Calculated properties

PBEsol gives LuAl<sub>2</sub>Ga<sub>2</sub>N<sub>5</sub> (R3m) a unit cell volume (hexagonal axes, 30 atoms) of 357.8 Å³.

MACE-MPA-0 (machine-learned potential) predicts that BaPdO<sub>2</sub> (P4/mmm) has a unit cell volume (4 atoms) of 66.95 Å³ and a volume per atom of 16.74 Å³.